Simulation summary

## rhombohedral BiSiTe3 in R-3, Br_Te defect
DD-RSH-CAM results
remark: further charges may be stable
transition level above valence band (+1/-1): 1.07 eV
transition level below conduction band (+1/-1): 0.16 eV

## tetragonal BaZrO3 in I4/mcm, Zr_i defect
HSE06 results
remark: further charges may be stable
transition level above valence band (0/-1): 4.35 eV
transition level below conduction band (0/-1): 0.34 eV
transition level above valence band (-1/-2): 4.60 eV
transition level below conduction band (-1/-2): 0.10 eV

## Cd2TeSe in P-4m2, Cd vacancy
r²SCAN+rVV10 with HSE06 band edges results
remark: further charges may be stable
transition level above valence band (+2/0): 0.09 eV
transition level below conduction band (+2/0): 1.27 eV
transition level above valence band (0/-2): 0.64 eV
transition level below conduction band (0/-2): 0.72 eV

## triclinic ordered GeSe0.875S0.125 in P-1, V_S defect
HSE06 results
transition level above valence band (+2/0): 0.58 eV
transition level below conduction band (+2/0): 0.85 eV
transition level above valence band (0/-1): 0.87 eV
transition level below conduction band (0/-1): 0.56 eV
transition level above valence band (-1/-2): 1.02 eV
transition level below conduction band (-1/-2): 0.41 eV

## tetragonal ordered Cd0.25Zn0.75Se in P-4m2, Al_Zn defect, Wyckoff position 2f (0.5, 0.5, 0.26)
DD-RSH-CAM results
transition level above valence band (+1/0): 2.68 eV
transition level below conduction band (+1/0): 0.02 eV

## amorphous HfAl2O5, H on O's site, mean over sites
HSE06 results
remark: this method failed its lab check; a learned potential made the glass; the carrier often lies away from the defect
transition level above valence band (+1/0): 4.92 eV
transition level below conduction band (+1/0): 0.81 eV
transition level above valence band (0/-1): 4.82 eV
transition level below conduction band (0/-1): 0.91 eV
transition level above valence band (+1/-1): 4.87 eV
transition level below conduction band (+1/-1): 0.86 eV

## HfZrO4 in Pc, Sr on Hf's site next to Ta on Hf's site, an ordered alloy
HSE06 results
remark: some electrons of Sr_Hf–Ta_Hf(-5) may be the host's own; Sr_Hf–Ta_Hf(-5) may not be converged
transition level above valence band (-3/-5): 5.40 eV
transition level below conduction band (-3/-5): 0.18 eV

## Zn8Se7S in F-43m, N on S's site
HSE06 results
transition level above valence band (0/-1): 0.12 eV
transition level below conduction band (0/-1): 2.35 eV

## glassy O60La40, N_i defect, averaged over sites
HSE06 results
remark: this method failed its lab check; a learned potential made the glass
transition level above valence band (-2/-3): 2.42 eV
transition level below conduction band (-2/-3): 2.37 eV
transition level above valence band (+1/-1): 2.23 eV
transition level below conduction band (+1/-1): 2.55 eV
transition level above valence band (-1/-3): 2.78 eV
transition level below conduction band (-1/-3): 2.00 eV

## InAsS4 in I-4, S vacancy
HSE06 results
transition level above valence band (-1/-2): 2.61 eV
transition level below conduction band (-1/-2): 0.33 eV

## Cu2CdGeTe2Se2 in Fmm2, Mg on Cu's site
HSE06 results
transition level above valence band (+1/0): 0.59 eV
transition level below conduction band (+1/0): 0.02 eV

## kesterite AgCuZnSnSe4, V_Ag defect
DD-RSH-CAM results
transition level above valence band (0/-1): 0.03 eV
transition level below conduction band (0/-1): 1.03 eV